CdS(10-10) (P63mc)/SrNb2O6(101) (P21/c) interface | r2SCAN+rVV10 | work of separation per unit area 0.62 J m⁻² | shortest interatomic distance across the interface 2.26 angstrom | interface dipole Δ 0.11 eV
V3B2(100) (P4/mbm)/AlP(110) (F-43m) interface | r2SCAN+rVV10 (remark: this method failed a lab check: work of separation) | work of separation per unit area 3.37 J m⁻²
VNi3(101) (I4/mmm)/MoS2(0001) (P63/mmc) interface | r2SCAN+rVV10 (remark: this method failed a lab check: work of separation) | work of separation per unit area 1.80 J m⁻²
Fm-3m ScAs(100) on P43212 Cu2S(101) | r2SCAN+rVV10 (remark: this method failed a lab check: work of separation) | work of separation per unit area 1.08 J m⁻²
TiS2(0001) (P-3m1)/Sc2O2S(0001) (P63/mmc) interface | r2SCAN+rVV10 | work of separation per unit area 0.488 J m⁻² | shortest interatomic distance across the interface 2.99 angstrom | interface dipole Δ 0.179 eV
Au(001) on ZnWO4(010) (wolframite structure) | r2SCAN+rVV10 (remark: this method failed a lab check: a work of adhesion's change between two substrates) | interface separation energy 0.66 J m⁻² | effective work of adhesion min(W_sep, 2γ_metal) 0.66 J m⁻² | wetting angle 122 °
Na(100) (Im-3m)/NdTe(100) (Fm-3m) interface | r2SCAN+rVV10 | work of separation per unit area 0.411 J m⁻² | shortest interatomic distance across the interface 3.05 angstrom | junction contact potential -0.484 eV
BaF2(111) (Fm-3m)/Bi2Se3(0001) (R-3m) interface | r2SCAN+rVV10 | work of separation per unit area 0.315 J m⁻² | shortest interatomic distance across the interface 3.33 angstrom | interface dipole Δ -0.0702 eV
VB2(10-11) (P6/mmm)/Ni2Si(101) (Pnma) interface | r2SCAN+rVV10 | work of separation per unit area 3.47 J m⁻² | shortest interatomic distance across the interface 1.99 angstrom | junction contact potential -0.248 eV
TiGe2(111) (Fddd)/Al(100) (Fm-3m) interface, fit 3 | r2SCAN+rVV10 | work of separation per unit area 1.55 J m⁻² | shortest interatomic distance across the interface 2.44 angstrom | junction contact potential 0.164 eV
Fm-3m TiC(100) on Pa-3 PdSb2(100) | r2SCAN+rVV10 | work of separation per unit area 0.993 J m⁻² | shortest interatomic distance across the interface 2.25 angstrom | junction contact potential -0.0710 eV
AlInP2(100) (P-4m2) [zincblende (110)]/BN(0001) (P63/mmc) interface | r2SCAN+rVV10 | work of separation per unit area 0.278 J m⁻² | shortest interatomic distance across the interface 3.35 angstrom | interface dipole Δ 0.314 eV
F-43m GaP(110) on P42/m PdS(101), fit 2 | r2SCAN+rVV10 | work of separation per unit area 1.37 J m⁻² | shortest interatomic distance across the interface 2.25 angstrom | interface dipole Δ -0.479 eV
I4/mmm WSi2(001) on Pbca PdSe2(001) | r2SCAN+rVV10 (remark: this method failed a lab check: work of separation) | work of separation per unit area 1.44 J m⁻²
PrSF(001) (P4/nmm)/LaOF(001) (P4/nmm) interface | r2SCAN+rVV10 | work of separation per unit area 1.69 J m⁻² | shortest interatomic distance across the interface 2.32 angstrom | interface dipole Δ 0.39 eV
Cu(111) on top of Mo-terminated Mo2B(001) | r2SCAN+rVV10 | interface separation energy 4.01 J m⁻² | effective work of adhesion min(W_sep, 2γ_metal) 3.71 J m⁻² | wetting angle 0 ° | interfacial distance 2.22 angstrom